First-principles data

Calculations on Co3Ge2Si (space group P1) with DFT-r2SCAN yield a magnetic moment of 0.00 μB per formula unit.

With DFT (LDA), we obtain for trigonal Pt2Co6SiGe3 (space group P3m1, No. 156) a magnetic moment of 0.00 μB per formula unit.